## orthorhombic Mg$_{3}$PbSeTe$_{3}$ (space group Pmm2, #25)
SevenNet-l3i5 (machine-learned potential) results
cell volume V: 287.9 Å³
number of formula units Z: 1
volume per atom: 35.99 Å³